DFT results

* β-silver bismuth selenide: LDA volume of the unit cell (hexagonal axes, Z = 3) 279.5 Å³
* Li$_3$Ti$_2$VO$_6$ in C2/m: PBE+U volume of the conventional unit cell (Z = 2) 224.9 Å³
* PdNiGe in P6$_3$/mmc: PBEsol conventional cell volume 79.55 Å³, number of formula units Z 2
* PtSn$_3$S$_8$ in R-3m: GAM unit cell volume (hexagonal axes, Z = 3) 858.0 Å³
* B1 cadmium selenide: PBEsol volume of the conventional unit cell 177.6 Å³, number of atoms in the cell 8
* FeAg in P4/mmm: PBEsol cell volume V 28.39 Å³, number of atoms in the cell 2
* Cr$_2$Nb$_8$Mo$_4$O$_7$ in P4/mmm: r2SCAN unit-cell volume 275.1 Å³, number of formula units Z 1
* RbH$_2$I$_3$ in P-1: r²SCAN+rVV10 unit-cell volume (Z = 2) 432.5 Å³
* Li2CeCoF8 in Cmmm: r²SCAN+U unit cell volume 296.6 Å³, number of atoms in the cell 24
* Ti$_3$AlGe in Pm-3m: PET-MAD-S 1.6 (machine-learned potential) unit-cell volume (Z = 1) 101.2 Å³
* Ti3Pt2Be in P21/m: r²SCAN+rVV10 cell volume V (12 atoms) 180.7 Å³
* Cs2IrBr5 in P4/mmm: MACE-MPA-0 (machine-learned potential) unit-cell volume 315.7 Å³, number of atoms in the cell 8
* GaTa$_4$Te$_4$Se$_4$ in F-43m: r2SCAN cell volume V (Z = 4) 1318 Å³, volume per atom 25.34 Å³
* Fr$_2$TiF$_6$ in R-3m: HSE06 unit cell volume (hexagonal axes) 1183 Å³, number of atoms in the cell 54
* Cs$_6$I$_3$Cl$_2$F in C2/m: r²SCAN+rVV10 conventional cell volume 1070 Å³, number of formula units Z 2
* SrIn$_2$As$_2$ in R-3m: SevenNet-l3i5 (machine-learned potential) unit cell volume (hexagonal axes) 442.5 Å³, number of formula units Z 3
* Mn3FeIr12 in Im-3m: PBEsol volume of the conventional unit cell (32 atoms) 430.1 Å³
* CoSbO3 in Pca21: r²SCAN+U+rVV10 volume of the conventional unit cell (40 atoms) 487.2 Å³
* Cd$_4$MgS$_3$Se$_2$ in Cm: HSE06 unit cell volume 526.2 Å³, number of atoms in the cell 20
* MnIr$_6$In$_5$ in Cmmm: r2SCAN unit-cell volume 391.9 Å³, number of atoms in the cell 24
* MnGe3S2Te2 in R-3m: r2SCAN volume of the conventional unit cell (hexagonal axes) 539.6 Å³, number of atoms in the cell 24
* Sn$_2$GeSi$_5$ in Cmm2: r2SCAN unit cell volume 379.3 Å³, number of atoms in the cell 16
* stannous tungstate in P2/c: r2SCAN unit cell volume 187.6 Å³, number of formula units Z 2
* Mg2TiGeO6 in R3: rigid-ion Morse (force field) cell volume (hexagonal axes) 307.3 Å³, number of formula units Z 3, volume per atom 10.24 Å³